formula	space group	theory	heat of formation [eV per atom]
CaLa7Y4	P-1	r2SCAN	0.0